DFT results

r²SCAN+rVV10 predicts that Pm-3m PdCu3(110) on Fm-3m CdF2(110) has a minimum interfacial distance of 2.02 Å and a potential step due to the interface dipole of 0.31 eV.